Task: estimate the r2SCAN result for Ti2Ta4Nb in P-1.
Answer: cell volume 124.5 Å³, number of formula units Z 1 and volume per atom 17.79 Å³

Task: estimate the HSE06 result for Ba2ZrGeO6 in I4/mmm.
Answer: cell volume 262.3 Å³ and number of formula units Z 2

Task: estimate the r2SCAN result for triclinic CuWO4 (remark: not the ground state).
Answer: cell volume (12 atoms) 133.5 Å³

Task: estimate the PBE result for Mn2Pt3C in P4332.
Answer: cell volume 320.6 Å³ and number of atoms in the cell 24

Task: estimate the r2SCAN result for La3MnFe8 in R3m.
Answer: cell volume (hexagonal axes, Z = 3) 601.2 Å³

Q: What does r2SCAN give for Ru2Ni4AlGe5 in I4/mmm?
A: The cell volume is 305.4 Å³, the number of atoms in the cell is 24 and the volume per atom is 12.73 Å³.

Task: estimate the r2SCAN result for Dy2Pd3Ga5 in Ibam.
Answer: cell volume (Z = 4) 724.4 Å³ and volume per atom 18.11 Å³

Q: What does r2SCAN give for YRh6Ga5 in Cmmm?
A: The cell volume (24 atoms) is 347.8 Å³.